DFT results

B₅P₂AsBi₂ in C2, at 20 GPa by r²SCAN (remark: without LO-TO splitting) => maximum zone-center phonon frequency (no LO-TO splitting) 869 cm⁻¹
HgSr₂Li₃Sb₄ in P4̄m2 by r2SCAN+rVV10 => average Bader volume of Li 3.7 Å^3, average Bader volume of Sr 21.3 Å^3, average Bader volume of Hg 29.6 Å^3, average Bader volume of Sb 42.2 Å^3
NbTaCe₂N₆ in P2₁/c by r²SCAN => average Bader volume of Ce 16.0 Å^3, average Bader volume of Ta 9.5 Å^3, average Bader volume of Nb 9.5 Å^3, average Bader volume of N 12.6 Å^3
Cd₃BeS₂Te₂ in Fmm2 by PBEsol => volume per atom 25.8 Å³/atom
PbSn₂In₃Sb₃ in R3 by MACE-MPA-0 (machine-learned potential) => VRH shear modulus G 11.50 GPa, E_Hill 30.39 GPa, frequency of the highest optical mode at Γ in the computed cell 110.8 cm⁻¹, excess enthalpy over a mechanical mixture of P3m1 InSnSb and P3m1 InPbSb 4.291 meV atom⁻¹, ν (Hill average) 0.321, aggregate compressional wave velocity VP 2.512 km s⁻¹
SrCuIrO6 in C2 by r²SCAN => nearest-neighbour bond length d(Ir–O) 1.79 Å, nearest-neighbour bond length d(Cu–O) 1.81 Å, nearest-neighbour bond length d(Sr–O) 2.48 Å
SbAsS3 in Pnma, (101) surface, ending in S over S by r2SCAN+rVV10 => surface energy σ 0.26 J/m^2
ZnCdMg₂O₄ in I4̄2m, at 300 K by r²SCAN => lattice contribution to the thermal conductivity along a within one grain of size 100 nm 14 W/m·K, κL ∥ b (within one 100 nm grain) 14 W/m·K, intragranular κ_lat along the c axis (grain size 100 nm) 6.7 W/m·K
TlPr₃ in Pm3̄m by r²SCAN => thallium electric field gradient (Vzz) 0.00 ×10²¹ V/m²
Ni₄Co₃Fe in Amm2 by r²SCAN => maximum local moment m_max 3.02 Bohr magnetons, saturation magnetization 1.52 T, absolute spin polarisation at the Fermi level 32 %, E(lowest non-FM order) − E(FM) 104 meV per magnetic atom
CoPt₂Ni in P4/mmm by HSE06 => volume per atom 13.7 Å³/atom
C₂H₅IN₆PbS in P2₁/c by r2SCAN+rVV10 => iodine electric field gradient (Vzz) 11.2 ×10²¹ V/m², EFG asymmetry (I) 0.72, I quadrupolar coupling constant CQ (absolute value) 186 MHz, highest-frequency I NQR line 51.5 MHz
Cu₂BiLaO₂Se₂ in P4mm, vacancy on the O sublattice (V_O), in the growth that favours it most by r2SCAN with HSE06 band edges (remark: further charges may be stable) => ΔEf(q = +2) with the Fermi energy at the VBM 0.89 eV, ΔEf(q = 0) with the Fermi energy at the VBM 2.15 eV
H₃CdSI₃ in P1 by rVV10 => volume per atom 28.7 Å³/atom
RuKCs₂OF₅ in I4mm by r²SCAN => per-atom electron population of the occupied Cs(5p) states 5.9, occupied Cs 5p band centre relative to the VBM -7.89 eV, per-atom electron population of the occupied K(3p) states 6.0, occupied K 3p band centre relative to the VBM -12.89 eV, per-atom electron population of the occupied Ru(4d) states 5.8, occupied Ru 4d band centre relative to the VBM -3.15 eV
Cs3YBi2Se6 in C2/m by r2SCAN+rVV10 => net magnetization 0.00 μ_B/atom